## cubic ScIr3H (Pm-3m, no. 221)
DFT-r2SCAN results
total magnetic moment: 0.00 μB per formula unit

## monoclinic Li4Cr3CoO8 (P2, no. 3)
PBE+U results
remark: another spin order may be lower
total magnetic moment: 3.01 μB per formula unit

## rhombohedral K3Au3Sb2 (R-3m, no. 166)
DFT-r2SCAN results
total magnetic moment: 0.00 μB per formula unit

## hexagonal Ti3Ta4W3B8C4N2 (P-6m2, no. 187)
DFT-r2SCAN results
total magnetic moment: 0.00 μB per formula unit